DFT results

Q: What does DFT-PBE give for ordered InSb<sub>0.75</sub>As<sub>0.25</sub> (space group P-43m)?
A: The volume of the unit cell is 278.0 Å³, the number of atoms in the cell is 8 and the volume per atom is 34.75 Å³.

Q: What does DFT-r2SCAN give for CsScIr5Ge2 (space group P4/mmm)?
A: The cell volume (9 atoms) is 182.9 Å³.

Q: What does PET-OMAD-S (machine-learned potential) give for GaAlB<sub>2</sub>As<sub>4</sub> (space group Amm2)?
A: The cell volume V is 286.8 Å³ and the number of atoms in the cell is 16.

Task: estimate the DFT-HSE06 result for TiN (space group R3m).
Answer: unit cell volume (hexagonal axes, 12 atoms) 113.2 Å³ and volume per atom 9.434 Å³

Task: estimate the DFT-r2SCAN result for Ni<sub>6</sub>BeP<sub>2</sub> (space group P-62m).
Answer: unit-cell volume 92.52 Å³ and number of formula units Z 1

Task: estimate the MS1 result for Sc<sub>2</sub>ZnGeO<sub>6</sub> (space group R-3).
Answer: cell volume (hexagonal axes) 331.1 Å³ and number of formula units Z 3

Task: estimate the DFT-r2SCAN result for Cs2MnH9 (space group P63/mmc).
Answer: unit-cell volume 315.8 Å³, number of formula units Z 2 and volume per atom 13.16 Å³

Task: estimate the revTPSS result for Ruddlesden-Popper Sr2SnO4 (space group I4/mmm).
Answer: volume of the unit cell 211.1 Å³ and number of atoms in the cell 14

Q: What does PW91 give for In2ScAlO6 (space group P4/mmm)?
A: The volume of the unit cell (10 atoms) is 117.1 Å³ and the volume per atom is 11.71 Å³.

Task: estimate the DFT-PBEsol result for Mg2Ta2Ti (space group I4/mmm).
Answer: unit-cell volume (Z = 2) 184.7 Å³ and volume per atom 18.47 Å³

Task: estimate the DFT-r2SCAN result for Tl<sub>2</sub>Zn<sub>3</sub>Se<sub>4</sub> (space group P2/c).
Answer: volume of the unit cell 461.9 Å³, number of atoms in the cell 18 and volume per atom 25.66 Å³

Q: What does SevenNet-l3i5 (machine-learned potential) give for Hf2TiNbO8 (space group P2/m)?
A: The unit cell volume is 145.6 Å³, the number of formula units Z is 1 and the volume per atom is 12.13 Å³.

Q: What does DFT (LDA) give for A15 Nb3Ge (space group Pm-3n)?
A: The cell volume (Z = 2) is 129.5 Å³.

Q: What does DFT-PBEsol give for AuAg<sub>2</sub>Sn (space group I-4m2)?
A: The volume of the conventional unit cell (Z = 2) is 146.3 Å³.

Task: estimate the DFT-r2SCAN result for Cs<sub>2</sub>GeSi (space group P-42m).
Answer: cell volume 834.2 Å³ and number of formula units Z 4

Task: estimate the DFT-r2SCAN result for Ti<sub>3</sub>FeRu<sub>2</sub> (space group P4/mmm).
Answer: unit cell volume (Z = 1) 84.00 Å³